First-principles data

formula  symmetry  functional  remark  result
Zn3In2  R-3m  GGA-PBE  -  unit cell volume (hexagonal axes) 319.7 Å³; number of atoms in the cell 15
ScClF2  Pmmn  HSE06+D3  -  unit cell volume (Z = 2) 140.3 Å³
Ir3Co  Cmmm  PET-OMat-S (machine-learned potential)  -  unit cell volume (Z = 2) 110.0 Å³
CoCN2 (cobalt carbodiimide)  R-3m  GGA-PBEsol  -  unit cell volume (hexagonal axes, 12 atoms) 102.7 Å³; volume per atom 8.556 Å³
KCrO2  P63/mmc  HSE  not the ground state  unit cell volume (8 atoms) 95.88 Å³; volume per atom 11.98 Å³
La3B2N4  Immm  r²SCANh  -  unit cell volume (Z = 2) 255.4 Å³
Cs5RbCl2Br4  C2/m  r²SCAN  -  unit cell volume (24 atoms) 1100 Å³
Na2MgSnTe4  Pc  r²SCAN+rVV10  -  unit cell volume 514.7 Å³; number of atoms in the cell 16
AgNpBr5  C2/c  r²SCAN+U  -  unit cell volume 1018 Å³; number of atoms in the cell 28; volume per atom 36.34 Å³
NaLuMgSe3  R3m  r²SCAN+rVV10  -  unit cell volume (hexagonal axes, Z = 3) 446.4 Å³
Ta2V3Cr  R-3m  HSE  -  unit cell volume (hexagonal axes) 260.1 Å³; number of formula units Z 3
Y2Ir5InGa2  P4/mbm  r²SCAN  -  unit cell volume (Z = 2) 343.4 Å³
Ta4NiAs  I422  r²SCAN  -  unit cell volume 192.0 Å³; number of formula units Z 2
Ag7Pd2  I4/mmm  PET-OMat-S (machine-learned potential)  -  unit cell volume (18 atoms) 309.1 Å³
rhombohedral Ir3Te8  -  r²SCAN+rVV10  -  unit cell volume (hexagonal axes, 33 atoms) 807.5 Å³; volume per atom 24.47 Å³
Cs2InAlO4  I-4  r²SCAN  -  unit cell volume 303.4 Å³; number of formula units Z 2